Computed values

hexagonal Ni3Pd (P63/mmc, No. 194) | MEAM (force field) | unit cell volume: 96.64 Å³ | number of formula units Z: 2